Q: What does r2SCAN+rVV10 give for LiClO4·3H2O in P63mc?
A: The constant-volume heat capacity at 50 K is 40 J/(mol K), the constant-volume heat capacity at 100 K is 90 J/(mol K), the constant-volume heat capacity at 200 K is 164 J/(mol K), the constant-volume heat capacity at 298 K is 210 J/(mol K), the constant-volume heat capacity at 600 K is 274 J/(mol K) and the constant-volume heat capacity at 1000 K is 309 J/(mol K).